First-principles data

Sc5P4O (space group I4) was studied in r²SCAN, where its E_hull equals 84 meV/atom, its crystal binding energy relative to isolated atoms equals 5.58 eV/atom, its DOS at the Fermi level equals 0.20 per eV per atom, its γ_band equals 4.7 mJ/(mol K²) and its ρ_calc equals 3.46 g cm⁻³.
Within r2SCAN, harmonic, SrPbGeO4 (space group P212121) is found to have a first phonon band gap edge ratio from r2SCAN (upper/lower, 1 when there is no gap) of 1.09, a zero-point energy (r2SCAN) of 56.7 meV/atom and a S_vib(298 K, r2SCAN) of 182.0 J/(mol K).
Within PBEsol+DMFT, WTaNbMo3 (space group Cmm2) is found to have a linear specific heat coefficient γ of 8.094 mJ/(mol K²).
Within r2SCAN+rVV10, Th3P4-type La3Se4 is found to have an E_hull of 6 meV/atom, a crystal binding energy relative to isolated atoms of 5.68 eV/atom, a DOS at the Fermi level of 0.94 per eV per atom, a γ_band of 15.47 mJ/(mol K²) and a ρ_calc of 6.55 g cm⁻³.
Ag2Au2Zn7 (space group Imm2) was studied in r²SCAN, where its E_hull equals 31 meV/atom, its crystal binding energy relative to isolated atoms equals 2.19 eV/atom, its DOS at the Fermi level equals 0.21 per eV per atom, its γ_band equals 5.5 mJ/(mol K²), its ρ_calc equals 10.29 g cm⁻³ and its formation enthalpy with spin-orbit coupling equals -0.119 eV/atom.
Within PBEsol+DMFT, Sr2HfNbS6 (space group P4/mmm) is found to have a linear specific heat coefficient γ of 6.58 mJ/(mol K²).
Within r²SCAN, Ba3Pt2Ag2Zn4 (space group P-3m1) is found to have an E_hull of 107 meV/atom, a crystal binding energy relative to isolated atoms of 3.05 eV/atom, a DOS at the Fermi level of 0.33 per eV per atom, a γ_band of 8.7 mJ/(mol K²), a ρ_calc of 7.40 g cm⁻³ and a formation enthalpy with spin-orbit coupling of -0.390 eV/atom.
Within r²SCAN, Y8CO4N3 (space group R-3m) is found to have an E_hull of 11 meV/atom, a crystal binding energy relative to isolated atoms of 6.59 eV/atom, a DOS at the Fermi level of 0.23 per eV per atom, a γ_band of 8.6 mJ/(mol K²) and a ρ_calc of 5.96 g cm⁻³.
Within r²SCAN, Ca2Mg5Ag5 (space group Pmmm) is found to have an E_hull of 46 meV/atom, a crystal binding energy relative to isolated atoms of 2.45 eV/atom, a DOS at the Fermi level of 0.46 per eV per atom, a γ_band of 13.0 mJ/(mol K²) and a ρ_calc of 4.60 g cm⁻³.
Ba2CuAgP2 (space group P-6m2) was studied in r2SCAN+rVV10, where its E_hull equals 26 meV/atom, its crystal binding energy relative to isolated atoms equals 4.01 eV/atom, its DOS at the Fermi level equals 0.03 per eV per atom, its γ_band equals 0.48 mJ/(mol K²) and its ρ_calc equals 5.74 g cm⁻³.
Measurements on MgSe (rock salt, Fm-3m) find a heat capacity of 47.98 J/(mol K) (298 K) and a standard entropy of 62.76 J/(mol K) (298 K). zinc-blende magnesium selenide (MgSe) (space group F-43m) was studied in LDA, where its orientation-averaged linear thermal expansion coefficient αL(300 K) equals 4.218 ppm/K, its Grüneisen parameter at 300 K equals 0.434, its molar heat capacity at constant pressure and 300 K equals 45.84 J/(mol K) and its S at 298.15 K equals 65.28 J/(mol K).
cubic Laves phase TiCr2 was studied in r²SCAN, where its E_hull equals 82 meV/atom, its crystal binding energy relative to isolated atoms equals 3.80 eV/atom, its DOS at the Fermi level equals 0.46 per eV per atom, its γ_band equals 3.27 mJ/(mol K²) and its ρ_calc equals 6.35 g cm⁻³.
Mg2Ta2O7 (space group P-1) was studied in r²SCAN, where its isochoric heat capacity CV at T = 50 K equals 32 J/(mol K), its isochoric heat capacity CV at T = 100 K equals 81 J/(mol K), its isochoric heat capacity CV at T = 200 K equals 158 J/(mol K), its isochoric heat capacity CV at T = 298 K equals 202 J/(mol K), its isochoric heat capacity CV at T = 600 K equals 251 J/(mol K) and its isochoric heat capacity CV at T = 1000 K equals 265 J/(mol K).
PrRu2P2 (space group I4/mmm) was studied in r²SCAN, where its isochoric heat capacity CV at T = 50 K equals 30.5 J/(mol K), its isochoric heat capacity CV at T = 100 K equals 63.0 J/(mol K), its isochoric heat capacity CV at T = 200 K equals 98.5 J/(mol K), its isochoric heat capacity CV at T = 298 K equals 111.5 J/(mol K), its isochoric heat capacity CV at T = 600 K equals 121.0 J/(mol K) and its isochoric heat capacity CV at T = 1000 K equals 123.5 J/(mol K).
Ba6AuP (space group P-31c) was studied in r²SCAN, where its E_hull equals 34 meV/atom, its crystal binding energy relative to isolated atoms equals 2.95 eV/atom, its DOS at the Fermi level equals 0.40 per eV per atom, its γ_band equals 7.52 mJ/(mol K²), its ρ_calc equals 4.10 g cm⁻³ and its formation enthalpy with spin-orbit coupling equals -0.572 eV/atom.
AgSeF6 (space group Fm-3m) was studied in r²SCAN, where its E_hull equals 74 meV/atom, its crystal binding energy relative to isolated atoms equals 2.89 eV/atom, its DOS at the Fermi level equals 0.16 per eV per atom, its γ_band equals 2.96 mJ/(mol K²) and its ρ_calc equals 3.51 g cm⁻³.
Within r²SCAN, Ti5MnCo6 (space group Cmmm) is found to have an E_hull of 3 meV/atom, a crystal binding energy relative to isolated atoms of 4.99 eV/atom, a DOS at the Fermi level of 0.46 per eV per atom, a γ_band of 13.0 mJ/(mol K²) and a ρ_calc of 6.85 g cm⁻³.
Within r²SCAN, Sr2CaPd3Pt6 (space group R-3m) is found to have an E_hull of 43 meV/atom, a crystal binding energy relative to isolated atoms of 5.07 eV/atom, a DOS at the Fermi level of 0.66 per eV per atom, a γ_band of 18.7 mJ/(mol K²), a ρ_calc of 12.44 g cm⁻³ and a formation enthalpy with spin-orbit coupling of -0.708 eV/atom.
In the lab, Si2N2O (Cmc21) shows a linear thermal expansion coefficient of 4.3 10⁻⁶/K (ceramic, 298 to 1273 K) and a standard entropy of 44.26 J/(mol K) (sinoite, 298.15 K). Within r²SCAN, sinoite (disilicon dinitride oxide) (Si2N2O) is found to have a lowest ω_opt(Γ) (< 0 if imaginary) of 184.3 1/cm, an orientation-averaged linear thermal expansion coefficient αL(300 K) of 1.346 ppm/K, a Grüneisen parameter at 300 K of 0.292, a molar heat capacity at constant pressure and 300 K of 67.70 J/(mol K) and a S at 298.15 K of 50.80 J/(mol K).
Nd2MoC2 (space group P42/mnm) was studied in r²SCAN, where its E_hull equals 0.0 meV/atom, its DOS at the Fermi level equals 0.42 per eV per atom, its γ_band equals 4.95 mJ/(mol K²) and its ρ_calc equals 7.70 g cm⁻³.
KCuTe (space group P63/mmc) was studied in PET-OMAD-S (machine-learned potential), where its S at 298.15 K equals 131.01 J/(mol K).
Within r²SCAN, Ca3InPd4 (space group Im-3m) is found to have an orientation-averaged linear thermal expansion coefficient αL(300 K) of 20.90 ppm/K, a Grüneisen parameter at 300 K of 2.361, a molar heat capacity at constant pressure and 300 K of 203.52 J/(mol K) and a S at 298.15 K of 339.84 J/(mol K).
Sr6NiAg (space group P-31c) was studied in r²SCAN, where its E_hull equals 46 meV/atom, its crystal binding energy relative to isolated atoms equals 2.32 eV/atom, its DOS at the Fermi level equals 0.61 per eV per atom, its γ_band equals 11.52 mJ/(mol K²) and its ρ_calc equals 3.24 g cm⁻³.
Na2Cu2MgSe4 (space group C2/m) was studied in r²SCAN, where its E_hull equals 54 meV/atom, its crystal binding energy relative to isolated atoms equals 3.23 eV/atom, its DOS at the Fermi level equals 0.48 per eV per atom, its γ_band equals 10.26 mJ/(mol K²) and its ρ_calc equals 4.59 g cm⁻³.
Within r²SCAN, Nb4Re (space group R-3m) is found to have an E_hull of 0.0 meV/atom, a crystal binding energy relative to isolated atoms of 6.85 eV/atom, a DOS at the Fermi level of 0.75 per eV per atom, a γ_band of 8.85 mJ/(mol K²), a ρ_calc of 10.79 g cm⁻³ and a formation enthalpy with spin-orbit coupling of -0.188 eV/atom.
ScNb3C2P2 (space group P3m1) (ε = +1% along [1-100], all other strain components zero) was studied in PBEsol+DMFT, where its linear specific heat coefficient γ equals 4.704 mJ/(mol K²).
Within r²SCAN, Y4GeSe3 (space group Cmmm) is found to have an E_hull of 7 meV/atom, a crystal binding energy relative to isolated atoms of 5.37 eV/atom, a DOS at the Fermi level of 0.33 per eV per atom, a γ_band of 6.24 mJ/(mol K²) and a ρ_calc of 5.64 g cm⁻³.
La3Zn4Ga2 (space group C2/m) was studied in r²SCAN, where its E_hull equals 28 meV/atom, its crystal binding energy relative to isolated atoms equals 3.12 eV/atom, its DOS at the Fermi level equals 0.59 per eV per atom, its γ_band equals 12.42 mJ/(mol K²) and its ρ_calc equals 6.48 g cm⁻³.
Within r²SCAN, Hf5CoSn3 (space group P63/mcm) is found to have an E_hull of 18 meV/atom, a crystal binding energy relative to isolated atoms of 5.56 eV/atom, a DOS at the Fermi level of 0.67 per eV per atom, a γ_band of 14.13 mJ/(mol K²), a ρ_calc of 11.86 g cm⁻³ and a formation enthalpy with spin-orbit coupling of -0.416 eV/atom.
Ra4AcMn3O12 (space group R-3m) was studied in r2SCAN+U, where its E_hull equals 39 meV/atom, its DOS at the Fermi level equals 0.47 per eV per atom, its γ_band equals 22.4 mJ/(mol K²), its ρ_calc equals 7.99 g cm⁻³ and its formation enthalpy with spin-orbit coupling equals -2.582 eV/atom.
GdURu2 (space group P4/mmm) was studied in r²SCAN, where its E_hull equals 86 meV/atom, its crystal binding energy relative to isolated atoms equals 5.87 eV/atom, its DOS at the Fermi level equals 0.62 per eV per atom, its γ_band equals 5.84 mJ/(mol K²), its ρ_calc equals 12.53 g cm⁻³ and its formation enthalpy with spin-orbit coupling equals -0.393 eV/atom.
Within r²SCAN, WMo2 (space group Cmcm) is found to have an E_hull of 9 meV/atom, a crystal binding energy relative to isolated atoms of 6.41 eV/atom, a DOS at the Fermi level of 0.53 per eV per atom, a γ_band of 3.72 mJ/(mol K²), a ρ_calc of 13.22 g cm⁻³ and a formation enthalpy with spin-orbit coupling of 0.012 eV/atom.